GaAs [F-43m], Se migration by the vacancy mechanism, zinc-blende, on As's site, paired with a vacancy of As, charge -2 by r2SCAN → E_m (3D) 3.15 eV, energy of the highest saddle point for an impurity jump 3.04 eV
C13H14O2 [P21] by r2SCAN+rVV10 shifted to the HSE06 gap → refractive index n (λ → ∞) 1.79, clamped-ion dielectric permittivity ε(∞) 3.21, refractive index n (λ = 589 nm) 1.86, optical anisotropy Δn in the long-wavelength limit 0.290, 589 nm birefringence 0.364, Abbe no. 14
KTbGeS4 [P21] by r2SCAN+rVV10 → ⟨q_Bader⟩(K) 0.85 e, ⟨q_Bader⟩(Tb) 1.98 e, ⟨q_Bader⟩(Ge) 1.40 e, ⟨q_Bader⟩(S) -1.06 e
Mg2Si [Fm-3m], N on Si's site, in the growth that favours it most by r2SCAN with HSE06 band edges → formation energy at the VBM for charge state +1 2.30 eV, formation energy at the VBM for charge state 0 2.75 eV
a-Si0.89Zr0.11O1.45N0.36 by r2SCAN+rVV10 (remark: a learned potential made the glass) → dielectric constant (electronic part) 2.80, static relative permittivity 6.27
Sb2Te3 [C2/m] by r2SCAN+rVV10 → C11 41.5 GPa, C12 7.8 GPa, C13 11.6 GPa, C22 74.3 GPa, C23 24.2 GPa, C33 40.1 GPa
Rh3Zn2Sn [P4/mmm] by r2SCAN (remark: metallic, and in good metals electrons carry most of the heat) → K/μ 2.38, longitudinal speed of sound 5.23 km s⁻¹, shear-wave speed c_s 2.72 km s⁻¹, v_m 3.04 km s⁻¹, Debye temp. 372 K, κ_min 1.0 W/(m K)
Ba3Ta2O8 [R-3m] by HSE06 → lattice constant a 6.117 Å, lattice parameter c 21.19 Å, volumetric mass density 6.541 g/cm³, average distance from each atom to its closest neighbor 2.025 Å
HfPtGe [P63mc] by r2SCAN → volumetric mass density 14.01 g/cm³, average distance from each atom to its closest neighbor 2.613 Å, lattice constant a 4.272 Å, lattice parameter c 6.691 Å, smallest separation between any platinum atom and another atom 2.567 Å
Fe3O2(PO4)2 [P21/c], at 300 K by r2SCAN+U → cutoff frequency for 50% of the phonon heat transport in 100 nm grains 73 1/cm, cutoff frequency for 90% of the phonon heat transport in 100 nm grains 220 1/cm
Sr3Fe2(SeO3)6 [R-3c], temperature: 600 K by r2SCAN+U → phonon frequency below which 50% of the heat is carried 41 1/cm, phonon frequency below which 90% of the heat is carried 88 1/cm
Al0.75Fe0.25Pt3 [Pm-3m], configurationally random alloy by r2SCAN → ΔH_f -0.61 eV atom⁻¹
Sr2VN3 [C2/c], vanadium monovacancy, Δμ at the growth limit of lowest defect ΔH_f by r2SCAN with HSE06 band edges (remark: further charges may be stable) → formation energy at the VBM for charge state +3 0.29 eV, formation energy at the VBM for charge state +2 1.49 eV, formation energy at the VBM for charge state +1 1.85 eV, formation energy at the VBM for charge state 0 3.56 eV, formation energy at the VBM for charge state -1 5.80 eV, formation energy at the VBM for charge state -2 8.01 eV
Sr3(BO3)P [P63/mmc], P vacancy by r2SCAN with HSE06 band edges → number of unpaired electrons in the +2 charge state 1, number of unpaired electrons in the +1 charge state 0.00, number of unpaired electrons in the 0 charge state 1
Gd3ScO [Pm-3m] by r2SCAN → electron occupation of the 2p subshell per oxygen atom 4.8, DOS-weighted average of E − E_F over occupied O 2p states -5.48 eV
LaAu9Bi2 [R-3m] by r2SCAN (remark: metallic, and in good metals electrons carry most of the heat) → K/μ 5.53, longitudinal speed of sound 3.04 km s⁻¹, shear-wave speed c_s 1.16 km s⁻¹, v_m 1.31 km s⁻¹, Debye temp. 141 K, κ_min 0.39 W/(m K)
LaPd2SnP [P4/nmm] by r2SCAN → imaginary part of the interband dielectric function at 3 eV 11, imaginary part of the interband dielectric function at 5 eV 7.1
Tl5SrTiVS8 [P21] by r2SCAN+rVV10 → bulk modulus B_0 22 GPa
BaAg2SbCl8 [P-1] by r2SCAN+rVV10 → shortest Ag–Cl bond length 2.52 Å, shortest Sb–Cl bond length 2.56 Å, shortest Ba–Cl bond length 2.99 Å
Co2CuGe2 [Pmma], double counting: fixed, kelvin: 600 by r2SCAN+DMFT at 600 K with a fixed double counting → minimum of the magnetic-ion character at the VBM and at the CBM (DMFT, 0 if gapless or if the gap is set by a wide band) 0.00 %
HgGa4P4Se [R3m] by r2SCAN → DOS effective mass m_d* of the conduction band 0.12 m_0, effective density of states in the conduction band at 300 K 9.9e+17 cm⁻³, energy separation to the next conduction band 0.16 eV, hole eff. mass 1.1 m_0, m_h* (DOS) 2.0 m_0, effective DOS N_v (T = 300 K) 7.1e+19 cm⁻³
Ba6PtSb2N [P21/c] by r2SCAN+rVV10 → net spin moment μ_S from a spin-orbit calculation 0.90 μB per formula unit
ZnAlGaSe4 [I-4] by PBEsol → conduction-band effective mass 0.16 m_0
PdPtAgAu [R3m] by r2SCAN → unscreened Drude plasma frequency ħω_p 5.87 eV, minimum principal-axis bare plasma energy ħω_p,min 4.67 eV, lowest plasmon excitation energy 22.33 eV, Q_LSP (−ε′/ε″) at 633 nm 0.77, absorptance averaged over the solar spectrum in the opaque limit 29 %, luminous transmittance of a 10 nm thick film 27 %